Ba3SrS4 [P4/mmm, no. 123] | HSE06 | computed minimum direct energy gap: 3.12 eV | computed band-gap energy (incl. SOC): 3.07 eV
LaIr2Ge2 [P4/nmm, no. 129], (100) surface plane, outermost layer LaIr2Ge2, subsurface LaIr2Ge2 | r²SCAN | vacuum work function: 4.02 eV
AuPdNiGa [Pmmm, no. 47] | HSE06 | computed VBM–CBM gap: 0.00 eV
LiFe2Si [Fm-3m, no. 225] | r²SCAN (remark: doubtful) | wavenumber of the lowest-lying optical phonon at the Brillouin zone centre (negative if imaginary): 53.16 cm^-1
orthorhombic MnCoSi [Pnma] | r²SCAN | E_form: -0.46 eV/atom
MgZn2Cl6 [Ibam, no. 72] | r2SCAN + spin-orbit coupling | SOC-induced valence-band spin splitting: 0.00 meV | spin-splitting coefficient α_VB: 0.00 eV Å | SOC-induced conduction-band spin splitting: 0.00 meV | conduction-band spin-splitting coefficient α: 0.00 eV Å
HgCdTe2 [Pmn2_1, no. 31], self-trapped hole | r2SCAN+rVV10 (remark: no self-trapped carrier was found) | energy gain of the trapped state over the delocalized state: 0.00 eV
TlAcGeS4 [P2_1/m, no. 11] | HSE06 | computed minimum direct energy gap: 3.04 eV | computed band-gap energy (incl. SOC): 2.86 eV | computed lowest direct energy gap with spin–orbit effects: 2.97 eV
KLa2TaO6 [C2/m, no. 12] | r2SCAN shifted to the HSE06 gap | refractive index at 589 nm at 34° to the c axis: 1.95 | refractive index n_b at 589 nm: 1.96 | index of refraction at 18° to the a-axis for a wavelength of 589 nm: 1.97
Ir2Cu [P-3m1, no. 164] | r²SCAN | N(E_F): 0.69 per eV per atom
ZrMoO4 [Cmmm, no. 65] | r²SCAN | computed VBM–CBM gap: 0.00 eV
C12H12CaN2O8 [P2_1/c, no. 14], O vacancy, site 4e at 0.46 0.58 0.28, in equilibrium with the phases into which the crystal would decompose | r2SCAN+rVV10 with HSE06 band edges (remark: Its formation energy is below zero at every Fermi level, so either the crystal takes up this defect in bulk, or a competing phase that would limit it isn't listed) | formation energy in the 0 charge state with the Fermi level at the valence band maximum: -1.53 eV